Calculated properties

r2SCAN+rVV10 gives F-43m LiZnN(110) with a P-4m2 AlInAs2(112) [zincblende (110)] overlayer a work of separation of 1.09 J m⁻², a shortest nearest-neighbour distance across the interface of 1.87 Å and an interface dipole of 1.30 eV.

r2SCAN+rVV10 predicts that Pm-3m TlCl(100) with a Fm-3m KF(100) overlayer has a work of separation of 0.20 J m⁻², a shortest nearest-neighbour distance across the interface of 2.78 Å and an interface dipole of -0.29 eV.

r2SCAN+rVV10 gives P21/m V2O5(001) with a F-43m BeS(111)B overlayer a work of separation of 0.59 J m⁻², a shortest nearest-neighbour distance across the interface of 1.55 Å and an interface dipole of -0.76 eV.

r2SCAN+rVV10 gives R-3m SrUO4(01-12) with a C2/m TaAs2(100) overlayer (remark: this method failed a lab check: work of separation) a work of separation of 1.34 J m⁻².

r2SCAN+rVV10 predicts that R-3c AlF3(01-12) with a P6/mmm YGa2(0001) overlayer (remark: this method failed a lab check: work of separation) has a work of separation of 1.52 J m⁻².

r2SCAN+rVV10 gives C2/c GdNbO4(010) with a Cmcm Nb2B3(010) overlayer (remark: this method failed a lab check: work of separation) a work of separation of 1.75 J m⁻².

r2SCAN+rVV10 gives P63/mmc Cd(0001) on Fm-3m HfO2(111) (remark: this method failed a lab check: work of separation) a work of separation of 0.458 J m⁻².

r2SCAN+rVV10 predicts that P21/c BaO2H2(001) with a Fd-3m LiZn(111) overlayer (remark: this method failed a lab check: work of separation) has a work of separation of 0.95 J m⁻².

r2SCAN+rVV10 gives P42/mnm MgF2(110) with a R-3m NaN3(01-12) overlayer a work of separation of 0.742 J m⁻², a shortest nearest-neighbour distance across the interface of 2.12 Å and an interface dipole of -1.96 eV.

r2SCAN+rVV10 predicts that Fd-3m Si(110) with a F-43m GaAs(110) overlayer has a work of separation of 2.58 J m⁻², a smallest atom-to-atom distance between the two slabs of 2.36 Å and an interface dipole of -0.26 eV.

r2SCAN+rVV10 gives R-3m NiCl2(0001) with an I4/mcm SrS2(112) overlayer a work of separation of 0.34 J m⁻², a shortest nearest-neighbour distance across the interface of 3.17 Å and an interface dipole of -1.04 eV.

r2SCAN+rVV10 predicts that P4/nmm AcOBr(001) with a Pa-3 ZnSe2(100) overlayer has a work of separation of 0.46 J m⁻², a shortest nearest-neighbour distance across the interface of 3.14 Å and an interface dipole of -0.19 eV.